Compound	Symmetry	System	experiment	Functional	Remark	Result
Ba2SeS	R-3m	-	-	HSE06	-	theoretical lowest direct bandgap 3.13 eV; theoretical E_gap with SO coupling 2.80 eV; density 4.61 g/cm^3; decomposition energy (negative if stable) 5 meV per atom
Zn₂Si₂AsP₃	C2, No. 5	-	-	HSE06	-	theoretical lowest direct bandgap 1.89 eV; theoretical E_gap with SO coupling 1.87 eV
mercury chloride (HgCl)	I4/mmm, No. 139	-	-	r2SCAN	-	theoretical lowest direct bandgap 3.50 eV
strontium palladium vanadium oxide (SrPdV₂O₈)	P3̄m1, No. 164	-	-	HSE06	-	theoretical lowest direct bandgap 3.26 eV; theoretical E_gap with SO coupling 3.22 eV
Ag3Ru2Sb(SO4)6	C2	-	-	r2SCAN+U	-	theoretical lowest direct bandgap 1.98 eV
zinc selenide (ZnSe)	P4₂/mnm, No. 136	-	ZnSe (F-43m): band gap 2.6 eV (300 K); ZnSe (zincblende, F-43m): band gap 2.7 eV (298 K)	HSE06	-	theoretical lowest direct bandgap 2.55 eV; theoretical E_gap with SO coupling 2.41 eV; theoretical Eg^dir (with SOC) 2.41 eV
Fr₂KSbBr₆	Fm3̄m, No. 225	-	-	HSE06	-	theoretical lowest direct bandgap 3.60 eV; theoretical E_gap with SO coupling 3.47 eV; theoretical Eg^dir (with SOC) 3.47 eV
praseodymium samarium bromide (PrSmBr₅)	P2₁/m, No. 11	-	-	HSE06	4f levels left out	theoretical lowest direct bandgap 1.04 eV
nickel tungsten sulfide (NiW₄S₈)	P6₃mc, No. 186	-	-	HSE06	-	theoretical lowest direct bandgap 1.61 eV; theoretical E_gap with SO coupling 0.56 eV
Na2SnSi2O7	P-1	-	-	r2SCAN	-	theoretical lowest direct bandgap 4.51 eV; theoretical E_gap with SO coupling 4.51 eV
yttrium telluride (Y₂Te₃)	C2/m, No. 12	-	-	HSE06	-	theoretical lowest direct bandgap 1.99 eV; theoretical E_gap with SO coupling 1.16 eV
KFe₃(HAsO₄)₂(AsO₄)₂	C2/c, No. 15	-	-	HSE06	-	theoretical lowest direct bandgap 3.92 eV
KOsOBr₄	C2/m, No. 12	-	-	HSE06	-	theoretical lowest direct bandgap 0.38 eV
LiGeSbTe₃	P3m1, No. 156	-	-	HSE06	-	theoretical lowest direct bandgap 1.19 eV; theoretical E_gap with SO coupling 0.64 eV; theoretical Eg^dir (with SOC) 0.74 eV
sodium lithium zinc chloride (NaLiZn₂Cl₆)	C2/c, No. 15	-	-	HSE06	-	theoretical lowest direct bandgap 5.60 eV; theoretical E_gap with SO coupling 5.60 eV
barium indium gallium oxide (Ba₃InGa₂O₈)	C2/m, No. 12	-	-	HSE06	-	theoretical lowest direct bandgap 2.53 eV
fluorite ThO₂	-	-	band gap 5.5 eV (approximate), band gap 5.75 eV	HSE06	-	theoretical lowest direct bandgap 6.21 eV; theoretical E_gap with SO coupling 6.10 eV; theoretical Eg^dir (with SOC) 6.18 eV
lanthanum manganese oxide (La₂MnO₆)	C2/c, No. 15	-	-	HSE06	-	theoretical lowest direct bandgap 1.88 eV
TlCr(SO₄)₂	C2/m, No. 12	-	-	HSE06	-	theoretical lowest direct bandgap 4.95 eV; theoretical E_gap with SO coupling 4.88 eV
lanthanum arsenide (LaAs₅)	P2₁/m, No. 11	-	-	r2SCAN	-	theoretical lowest direct bandgap 0.21 eV
Th₂N₂Te	I4/mmm, No. 139	-	-	HSE06	-	theoretical lowest direct bandgap 2.38 eV; theoretical E_gap with SO coupling 1.95 eV
thallium manganese scandium selenide (TlMnScSe₃)	Cmcm, No. 63	-	-	HSE06	-	theoretical lowest direct bandgap 2.22 eV; theoretical E_gap with SO coupling 2.08 eV
spinel ZnGa2O4	Fd-3m	on the r2SCAN structure	-	G₀W₀@r2SCAN	-	theoretical lowest direct bandgap 5.24 eV
Nb₃OBr₇	P3m1, No. 156	-	-	r2SCAN+rVV10	-	theoretical lowest direct bandgap 0.89 eV
Tl3YU2Te6	C2/m	-	-	HSE06	-	theoretical lowest direct bandgap 1.41 eV
YInTe2	R-3m	-	-	HSE06	-	theoretical lowest direct bandgap 1.26 eV; theoretical E_gap with SO coupling 0.18 eV
TlNi₂SbO₆	R3, No. 146	-	-	HSE06	-	theoretical lowest direct bandgap 2.01 eV; theoretical E_gap with SO coupling 1.92 eV
sodium calcium antimonide (NaCaSb)	P6̄2m, No. 189	-	-	HSE06	-	theoretical lowest direct bandgap 1.51 eV; theoretical E_gap with SO coupling 1.38 eV; theoretical Eg^dir (with SOC) 1.38 eV
potassium germanide (KGe)	I4₁/acd, No. 142	-	-	HSE06	-	theoretical lowest direct bandgap 1.74 eV; theoretical E_gap with SO coupling 1.48 eV
galena (PbS)	Fm-3m	-	smallest direct gap 0.41 eV (rocksalt, 300 K)	HSE06	-	theoretical lowest direct bandgap 0.80 eV
Er₂(SeO₃)₃	P1̄, No. 2	-	-	HSE06	4f levels left out	theoretical lowest direct bandgap 5.51 eV
potassium actinium neptunium sulfide (K₂Ac₂NpS₆)	C2/m, No. 12	-	-	HSE06	-	theoretical lowest direct bandgap 2.80 eV